Computed values

With r2SCAN with HSE06 band edges, we obtain for N on O's site in BaBe2Si2O7 in Pmn21 (site 2a at 0 0.78 0.41) a zero-phonon line (ZPL) for electron capture at q = 0 of 4.88 eV. Calculations on Br on Se's site in Ba2B4Se13 in P21/c (site 4e at 0.46 0.23 0.94) with r2SCAN with HSE06 band edges yield a zero-phonon line (ZPL) for electron capture at q = 0 of 1.34 eV, a structural relaxation energy after a defect of charge 0 captures an electron of 0.80 eV, an average vibrational quantum for electron capture by a centre of charge 0 of 24 meV, a classical electron capture barrier for charge state 0 of 0.09 eV, a photoluminescence peak energy for radiative recombination of a conduction-band electron with the defect in charge state 0 of 0.55 eV and a PL band width W(300 K) for electron capture by the 0 state of 0.49 eV. With r2SCAN with HSE06 band edges, we obtain for a substitutional Mg impurity at the Lu site (MgLu) in M'-LuTaO4 in No. 13 (remark: further charges may be stable) a zero-phonon line (ZPL) for electron capture at q = 0 of 4.87 eV, a structural relaxation energy after a defect of charge 0 captures an electron of 1.44 eV, an average vibrational quantum for electron capture by a centre of charge 0 of 56 meV, a lower bound on the electron–phonon coupling strength (Huang–Rhys S) for electron capture at defect charge 0 of 25.9, a classical electron capture barrier for charge state 0 of 2.04 eV and a photoluminescence peak energy for radiative recombination of a conduction-band electron with the defect in charge state 0 of 3.43 eV. With r2SCAN with HSE06 band edges, we obtain for a S-on-Ge antisite (SGe) in Ag2BeGeS4 in No. 82 a zero-phonon line (ZPL) for electron capture at q = 0 of 1.35 eV, a structural relaxation energy after a defect of charge 0 captures an electron of 1.04 eV, an average vibrational quantum for electron capture by a centre of charge 0 of 27 meV and a classical electron capture barrier for charge state 0 of 0.02 eV. Calculations on a substitutional Al impurity at the Hf site (AlHf) in Hf3O3N2 in No. 63 (4c lattice site at (0, 0.19, 0.25) in reduced coordinates) with r2SCAN with HSE06 band edges (remark: further charges may be stable) yield a zero-phonon line (ZPL) for electron capture at q = 0 of 3.91 eV, a structural relaxation energy after a defect of charge 0 captures an electron of 0.88 eV, an average vibrational quantum for electron capture by a centre of charge 0 of 61 meV, a lower bound on the electron–phonon coupling strength (Huang–Rhys S) for electron capture at defect charge 0 of 14.3, a classical electron capture barrier for charge state 0 of 2.64 eV and a photoluminescence peak energy for radiative recombination of a conduction-band electron with the defect in charge state 0 of 3.04 eV. Calculations on a substitutional N impurity at the O site (NO) in yavapaiite-type BaGe(PO4)2 in No. 12 (on the 8j site with fractional coordinates 0.02, 0.25, 0.32) with r2SCAN with HSE06 band edges (remark: further charges may be stable) yield a zero-phonon line (ZPL) for electron capture at q = 0 of 3.82 eV, a structural relaxation energy after a defect of charge 0 captures an electron of 1.39 eV, an average vibrational quantum for electron capture by a centre of charge 0 of 85 meV, a lower bound on the electron–phonon coupling strength (Huang–Rhys S) for electron capture at defect charge 0 of 16.3, a classical electron capture barrier for charge state 0 of 1.07 eV and a photoluminescence peak energy for radiative recombination of a conduction-band electron with the defect in charge state 0 of 2.43 eV. Calculations on an O vacancy (VO) in Dy2OS2 in No. 14 with r2SCAN with HSE06 band edges (remark: further charges may be stable) yield a zero-phonon line (ZPL) for electron capture at q = +2 of 1.78 eV, a structural relaxation energy after a defect of charge +2 captures an electron of 0.65 eV, an average vibrational quantum for electron capture by a centre of charge +2 of 25 meV, a lower bound on the electron–phonon coupling strength (Huang–Rhys S) for electron capture at defect charge +2 of 25.9, a classical electron capture barrier for charge state +2 of 0.49 eV and a photoluminescence peak energy for radiative recombination of a conduction-band electron with the defect in charge state +2 of 1.13 eV. With r2SCAN with HSE06 band edges, we obtain for a substitutional Li impurity at the Mg site (LiMg) in Mg3Al2Si3O12 in No. 230 (remark: further charges may be stable) a zero-phonon line (ZPL) for electron capture at q = 0 of 5.40 eV, a structural relaxation energy after a defect of charge 0 captures an electron of 1.82 eV, an average vibrational quantum for electron capture by a centre of charge 0 of 73 meV, a lower bound on the electron–phonon coupling strength (Huang–Rhys S) for electron capture at defect charge 0 of 24.9, a classical electron capture barrier for charge state 0 of 1.77 eV and a photoluminescence peak energy for radiative recombination of a conduction-band electron with the defect in charge state 0 of 3.58 eV. Calculations on Cl vacancy in LiNb6Cl19 in Pmma (site 2f at 0.25 0.5 0.58) with r2SCAN+rVV10 with HSE06 band edges (remark: further charges may be stable) yield a ZPL for capture of a valence-band hole (initial charge state 0) of 0.95 eV, a d_FC (hole capture, initial charge state 0) of 0.16 eV, an average phonon energy ⟨ħω⟩ for hole trapping at a defect of charge 0 of 33 meV, a Huang–Rhys factor S (lower bound, hole capture, q = 0) of 4.7, a classical activation energy for non-radiative capture of a hole by the defect with charge 0 of 1.01 eV and a luminescence peak if a centre of charge 0 captures a hole radiatively of 0.79 eV. With r2SCAN with HSE06 band edges, we obtain for a substitutional N impurity at the O site (NO) in double perovskite Sr2DyNbO6 (on the 4e position, fractional coordinates 0.35, 0.23, 0.05) a zero-phonon line (ZPL) for electron capture at q = 0 of 2.88 eV, a structural relaxation energy after a defect of charge 0 captures an electron of 1.34 eV, an average vibrational quantum for electron capture by a centre of charge 0 of 51 meV, a lower bound on the electron–phonon coupling strength (Huang–Rhys S) for electron capture at defect charge 0 of 26.5, a classical electron capture barrier for charge state 0 of 0.44 eV and a photoluminescence peak energy for radiative recombination of a conduction-band electron with the defect in charge state 0 of 1.53 eV. With r2SCAN with HSE06 band edges, we obtain for the O self-interstitial (O_i) in Ruddlesden-Popper Sr2HfO4 (remark: further charges may be stable; The perfect crystal gains by a distortion that a defect or a carrier set off in another calculation, so it is probably unstable at 0 K, and these numbers are for the undistorted form) a zero-phonon line (ZPL) for electron capture at q = 0 of 2.89 eV and a classical electron capture barrier for charge state 0 of 0.02 eV. Calculations on a substitutional Li impurity at the Ca site (Li_Ca) in CaZrV2O8 in No. 119 with r2SCAN with HSE06 band edges yield a zero-phonon line (ZPL) for electron capture at q = 0 of 3.18 eV, a structural relaxation energy after a defect of charge 0 captures an electron of 0.80 eV, an average vibrational quantum for electron capture by a centre of charge 0 of 75 meV, a lower bound on the electron–phonon coupling strength (Huang–Rhys S) for electron capture at defect charge 0 of 10.6, a classical electron capture barrier for charge state 0 of 1.77 eV and a photoluminescence peak energy for radiative recombination of a conduction-band electron with the defect in charge state 0 of 2.38 eV.